Calculated properties

Q: What does r2SCAN+rVV10 give for amorphous Hf51Y28Al21 oxynitride with 47% N (remark: a learned potential made the glass)?
A: The material density is 7.343 g/cm^3, the elastic modulus is 126.423 GPa, the mean coordination of the cations is 5.413, the mean nearest-neighbour bond distance is 2.141 Å and the ΔEf is -2.666 eV atom⁻¹.

Task: estimate the HSE result for tetragonal Mg3RuSc4 (P4/mmm).
Answer: frequency of the lowest Γ-point optical mode (negative values denote imaginary frequencies) 71.13 1/cm